Q: What does PET-OMat-S+D3(BJ) (machine-learned potential) give for InGaAl2P2Sb2 (space group Cm)?
A: The cell volume is 408.8 Å³ and the number of formula units Z is 2.

Q: What does r2SCAN+rVV10 give for SrZnGe2 (space group P21/m)?
A: The cell volume is 172.9 Å³ and the number of atoms in the cell is 8.

Q: What does rev-vdW-DF2 give for hexagonal GST147?
A: The volume of the unit cell (12 atoms) is 378.8 Å³.

Task: estimate the PBEsol result for ordered Sn0.75Ge0.25O2 (space group Pmmm).
Answer: unit-cell volume 138.2 Å³ and number of atoms in the cell 12

Task: estimate the r²SCAN result for Cu2GeF6 (space group P42/mnm).
Answer: cell volume V (Z = 2) 223.6 Å³ and volume per atom 12.42 Å³

Q: What does PBE give for ScCuSi (space group P-62m)?
A: The cell volume V is 141.3 Å³, the number of formula units Z is 3 and the volume per atom is 15.69 Å³.

Q: What does PBEsol give for SrSi2 (strontium disilicide) (space group P4_332)?
A: The volume of the conventional unit cell (Z = 4) is 273.7 Å³ and the volume per atom is 22.81 Å³.

Task: estimate the MACE-MPA-0 (machine-learned potential) result for Cu5Si (pentacopper silicide) (space group R32).
Answer: cell volume V (hexagonal axes, Z = 3) 215.2 Å³